| Formula | Symmetry | Method | Elastic constant (C46) [GPa] |
|---|---|---|---|
| RuPS | P21 | r²SCAN | -25.3 |